DFT results

Formula & Symmetry & Functional & Result \\
\hline
Ca$_2$Ni$_2$Au & No. 71 & r2SCAN & elastic shear modulus 31.2 GPa; Young's modulus 82.5 GPa; negative ratio of transverse to axial strain 0.32; volumetric mass density 6.82 g/cm^3; bulk modulus 75.0 GPa; universal anisotropy factor A$_U$ 0.81 \\
Sm$_2$MnTiO$_6$ & No. 14 & r2SCAN+U & elastic shear modulus 77.1 GPa; Young's modulus 201 GPa; negative ratio of transverse to axial strain 0.31; volumetric mass density 6.82 g/cm^3; bulk modulus 173 GPa; universal anisotropy factor A$_U$ 0.19 \\
Cs$_5$FeO$_4$ & No. 14 & r2SCAN+U+rVV10 & elastic shear modulus 10.9 GPa; Young's modulus 29.0 GPa; negative ratio of transverse to axial strain 0.33; volumetric mass density 5.15 g/cm^3; bulk modulus 27.4 GPa; universal anisotropy factor A$_U$ 0.24 \\
LaCuNb$_2$O$_7$Cl & No. 123 & r2SCAN & elastic shear modulus 54.4 GPa; Young's modulus 146 GPa; negative ratio of transverse to axial strain 0.34; volumetric mass density 5.07 g/cm^3; bulk modulus 153 GPa; universal anisotropy factor A$_U$ 1.2 \\
V$_2$O$_5$ & No. 12 & r2SCAN+rVV10 & elastic shear modulus 40 GPa; Young's modulus 102 GPa \\
CaTi(PO$_4$)$_2$ & No. 12 & r2SCAN & elastic shear modulus 56.5 GPa; Young's modulus 137 GPa; negative ratio of transverse to axial strain 0.22; volumetric mass density 3.16 g/cm^3; bulk modulus 70.7 GPa; universal anisotropy factor A$_U$ 0.89 \\
ordered Ge$_{0.75}$Si$_{0.25}$O$_2$ & No. 154 & r2SCAN & elastic shear modulus 31 GPa; Young's modulus 75 GPa \\
YMg$_2$Si$_2$ & No. 123 & r2SCAN & elastic shear modulus 47.9 GPa; Young's modulus 118 GPa; negative ratio of transverse to axial strain 0.23; volumetric mass density 3.19 g/cm^3; bulk modulus 73.8 GPa; universal anisotropy factor A$_U$ 0.43 \\
Ti$_{15}$Mo$_5$N$_{19}$ & No. 83 & r2SCAN & elastic shear modulus 177 GPa; Young's modulus 444 GPa \\
Cs$_4$Au$_6$S$_5$ & No. 157 & r2SCAN+rVV10 & elastic shear modulus 7.1 GPa; Young's modulus 18.8 GPa; negative ratio of transverse to axial strain 0.32; volumetric mass density 6.59 g/cm^3; bulk modulus 16.9 GPa; universal anisotropy factor A$_U$ 1.8 \\
SrMg$_2$Au$_2$Sn$_2$ & No. 166 & r2SCAN & elastic shear modulus 25.9 GPa; Young's modulus 67.3 GPa; negative ratio of transverse to axial strain 0.30; volumetric mass density 7.62 g/cm^3; bulk modulus 53.2 GPa; universal anisotropy factor A$_U$ 4.0 \\
YRhC$_2$ & No. 38 & r2SCAN & elastic shear modulus 75.7 GPa; Young's modulus 196 GPa; negative ratio of transverse to axial strain 0.30; volumetric mass density 6.72 g/cm^3; bulk modulus 148 GPa; universal anisotropy factor A$_U$ 0.75 \\
Pt$_2$Te$_3$ & No. 166 & r2SCAN+rVV10 & elastic shear modulus 36.1 GPa; Young's modulus 90.8 GPa; negative ratio of transverse to axial strain 0.26; volumetric mass density 10.7 g/cm^3; bulk modulus 52.0 GPa; universal anisotropy factor A$_U$ 2.3 \\
MnPtAl & No. 194 & r2SCAN & elastic shear modulus 54.6 GPa; Young's modulus 146 GPa; negative ratio of transverse to axial strain 0.34; volumetric mass density 10.3 g/cm^3; bulk modulus 151 GPa; universal anisotropy factor A$_U$ 1.1 \\
ordered Hf$_{0.75}$Ti$_{0.25}$N & No. 166 & r2SCAN & elastic shear modulus 175 GPa; Young's modulus 433 GPa \\
Ti$_5$Si$_3$B & No. 193 & r2SCAN & elastic shear modulus 121 GPa; Young's modulus 291 GPa \\